Crystal & Symmetry & System & Method & Remark & Result & experimental value \\
\hline
Cmcm ZrGe2(010) on Fm-3m Cu(111), fit 3 & - & - & r2SCAN+rVV10 & - & work of separation 2.82 J/m²; shortest distance across 2.31 Å; contact potential -0.533 eV & - \\
Zr$_5$Sn$_3$ & #193 & (10$\bar{1}$0) face, slab: large & RPBE & - & adsorption energy of H by RPBE -0.807 eV & - \\
Rb$_2$PtF$_6$ & #164 & at 300 K & r²SCAN & - & frequency below which heat is carried (50%) 45 cm-1; frequency below which heat is carried (90%) 119 cm-1 & - \\
Zr$_2$BSe & #166 & - & r²SCAN & - & mean Bader basin volume (Zr) 13.8 Å³; mean Bader basin volume (B) 17.8 Å³; mean Bader basin volume (Se) 25.1 Å³ & - \\
AuSnBi & #156 & - & HSE06 & - & formation energy 0.00 eV per atom & - \\
Ag2CrS2F & P-3m1 & - & r²SCAN & - & elastic constant (C11) 134 GPa; elastic constant (C12) 63.0 GPa; elastic constant (C13) 71.1 GPa; elastic constant (C33) 93.9 GPa; elastic constant (C44) 5.9 GPa; elastic constant (C14) 4.4 GPa & - \\
ordered Sn$_{0.2}$Ge$_{0.8}$S$_{0.6}$Te$_{0.4}$ & #160 & +2.4% biaxial strain in the (0001) plane, other dimensions held & LDA & doubtful: it relaxed to a cell whose proportions differ from the given one's by over 8% & hole mass (harmonic mean over directions) 0.133 m_e; energy relative to the unstrained cell 11.17 meV/atom; mean in-plane stress, positive in tension 3.102 GPa & - \\
In$_2$MoO$_4$(TeO$_3$)$_2$ & #14 & tin replacing indium, site 4e at 0.18 0.74 0.13, in the growth that favours it most & r2SCAN+rVV10 with HSE06 band edges & - & formation energy with Fermi level at valence band top (charge +1) -1.78 eV; formation energy with Fermi level at valence band top (charge 0) 1.16 eV; formation energy with Fermi level at valence band top (charge -1) 4.88 eV & - \\
Ca$_2$Pt$_7$Si$_{12}$ & #147 & - & r²SCAN & - & plasma frequency 3.34 eV; rms Fermi velocity 5.04 ×10⁵ m/s; resistivity times mean free path 24.8 ×10⁻¹⁶ Ω m²; lowest plasma frequency 2.48 eV; highest plasma frequency 4.60 eV; resistivity times mean free path along best axis 13.9 ×10⁻¹⁶ Ω m² & - \\
Nb$_2$Te$_3$O$_{11}$ & #18 & - & r2SCAN shifted to the HSE06 gap & - & onset of direct absorption at 1 per μm 4.44 eV; calculated onset above band gap 0.57 eV; onset of direct absorption at 10 per μm 4.85 eV; direct absorption at 589 nm 0.00 per μm; efficiency of an ideal solar cell 0.5 μm thick by direct absorption 0.1 % & - \\
Li$_8$Mn$_4$O$_{11}$ & #1 & - & r2SCAN+U & - & volume 8.8 Å³ per atom & - \\
cubic Sc$_2$O$_3$ & #206 & electrons in the conduction band & r2SCAN + SOC & - & Seebeck coefficient at 600 K (doping 1e+18 per cm³) -600 μV/K; Seebeck coefficient at 600 K (doping 1e+19 per cm³) -403 μV/K; Seebeck coefficient at 600 K (doping 1e+20 per cm³) -212 μV/K; Seebeck coefficient at 600 K (doping 1e+21 per cm³) -65 μV/K & - \\
AlAsO$_3$ & #148 & - & r2SCAN+rVV10 shifted to the HSE06 gap & - & refractive index at long wavelengths 1.83; electronic permittivity 3.34; refractive index at 589 nm 1.86; birefringence at long wavelengths 0.119; birefringence at 589 nm 0.128; Abbe number 39 & - \\
CeTaO$_4$ & #88 & - & r2SCAN+U & - & mean electron effective mass 24.00 electron masses & - \\
CrP$_4$ & #9 & - & r²SCAN & - & states at the Fermi level 0.24 per eV per atom & - \\
VNiAl2 & P4/mmm & - & r²SCAN & - & permittivity at 633 nm (ε1) 4.2; permittivity at 633 nm (ε2) 27 & - \\
TmAgSi & P-62m & holes & r2SCAN + SOC & The undoped crystal's own electrons and holes change the coefficient by 10 μV/K or more up to 10²¹ per cm³ at 300 K, up to 10²¹ at 600 K and up to 10²¹ at 900 K, and the second set's often at heavier doping and lower temperature too. Those values, of which some even have their sign reversed, hang on the overlap, and on giving electrons and holes the same relaxation time. r2SCAN can close a real gap. In the DFT code and without spin-orbit coupling, HSE06 gives these bands no gap & Seebeck coefficient at 300 K (doping 1e+18 per cm³) -15 μV/K; Seebeck coefficient at 300 K (doping 1e+19 per cm³) -15 μV/K; Seebeck coefficient at 300 K (doping 1e+20 per cm³) -13 μV/K; Seebeck coefficient at 300 K (doping 1e+21 per cm³) 30 μV/K & - \\
Hf$_6$CuSn$_2$ & #189 & - & r²SCAN & - & plasma frequency 3.52 eV; rms Fermi velocity 3.77 ×10⁵ m/s; resistivity times mean free path 15.3 ×10⁻¹⁶ Ω m²; lowest plasma frequency 1.91 eV; highest plasma frequency 5.46 eV; resistivity times mean free path along best axis 6.58 ×10⁻¹⁶ Ω m² & - \\
Sc$_3$ZrP$_3$ & #198 & - & r²SCAN & - & formation energy -1.44 eV per atom & - \\
HfNi$_{14}$Ga & #123 & - & r²SCAN & - & states at the Fermi level per eV per atom of its element (Hf 5d) 0.31; states at the Fermi level per eV per atom of its element (Ni 3d) 1.11; states at the Fermi level per eV per atom of its element (Ga 4s) 0.035; states at the Fermi level per eV per atom of its element (Ga 4p) 0.22 & - \\
K$_2$Sb$_2$Se$_5$ & #2 & - & r2SCAN+rVV10 & - & energy above hull 82 meV/atom; cohesive energy 2.97 eV/atom; density 4.16 g/cm³; formation energy with spin-orbit coupling -0.638 eV/atom & - \\
GaAl$_2$ & #70 & - & r²SCAN & - & plasma frequency 11.04 eV; rms Fermi velocity 14.7 ×10⁵ m/s; resistivity times mean free path 6.14 ×10⁻¹⁶ Ω m²; lowest plasma frequency 10.54 eV; highest plasma frequency 11.30 eV; resistivity times mean free path along best axis 5.85 ×10⁻¹⁶ Ω m² & - \\
HgS & I-43m & - & r2SCAN+rVV10 & - & gap slope with pressure 59.3 meV/GPa; calculated gap slope with log volume -2.78 eV; calculated least direct gap slope with log volume -2.81 eV; hydrostatic bulk modulus 46.9 GPa & HgS (α (cinnabar), P3121): bulk modulus 19.4 GPa (298 K) \\
FeCo$_2$B & #62 & - & r²SCAN & - & states at the Fermi level 0.59 per eV per atom & - \\
tetragonal Mg$_2$TiO$_4$ & - & - & r2SCANh & - & calculated band gap 4.94 eV & - \\
SrPdZrS$_3$ & #11 & - & r²SCAN & - & sunlight absorbed by an opaque piece 73 %; daylight through a 10 nm film 58 %; width of hyperbolic range 0.11 eV; mean interband ε2 from 800 to 2500 nm 2.7 & - \\
zircon-type YbVO$_4$ & - & - & r²SCAN & - & site moments (Yb) 0.96 μB & - \\
CaF$_2$(111) [Fm$\bar{3}$m]/ZnS(0001)A [P6$_3$mc] [4H polytype] & - & - & r2SCAN+rVV10 & - & interface dipole -0.968 eV & - \\
C$_{32}$H$_{30}$O$_8$S$_2$ & #2 & at 0.5 GPa & HISS & - & calculated smallest direct gap 1.292 eV; hole mass (harmonic mean over directions) 5.505 m_e & - \\
Mg$_2$Pd$_9$Sb & #123 & - & r²SCAN & - & states at the Fermi level per eV per atom of its element (Pd 4d) 0.86; states at the Fermi level per eV per atom of its element (Sb 5s) 0.086; states at the Fermi level per eV per atom of its element (Sb 5p) 0.35 & - \\
KSmHP$_3$O$_{10}$ & #2 & - & HSE06 & 4f levels left out & calculated least direct gap 7.49 eV & - \\
PdAs & #194 & - & r²SCAN & - & unscreened plasma energy of free electrons 6.71 eV; least unscreened plasma energy over polarisations 6.42 eV; lowest plasmon 8.07 eV; plasmonic quality −ε1/ε2 at 633 nm 1.1; sunlight absorbed by an opaque piece 28 %; daylight through a 10 nm film 29 % & - \\